[r2SCAN+U, with HSE06's ε∞] MnTiSiO5 [No. 2]: top of the phonon spectrum at Γ with the LO–TO correction applied = 1049 cm⁻¹, static birefringence = 6.90